tetragonal LiZrNi2H5 (No. 123) was studied in PBEsol, where its ΔEf equals -0.43 eV per atom.
monoclinic CuCo3O4 (No. 12) was studied in r2SCAN+U, where its ΔEf equals -1.11 eV per atom.
Au2SiS4 (I222) was studied in r2SCAN+rVV10, where its ΔEf equals -0.30 eV per atom.
Within PET-MAD-S 1.6 (machine-learned potential), rhombohedral Cs2Cd2Br3Cl3 (No. 166) (superlattice with 2/2 periodicity) is found to have a ΔEf of -1.69 eV per atom.